DFT results

At the r2SCAN meta-GGA level, ordered Sn0.25Ge0.75Te (P3m1) (remark: doubtful: it includes the strain energy of another functional's geometry) shows a formation energy referenced to the P3m1 phases of GeTe and SnTe of 6.618 meV atom⁻¹.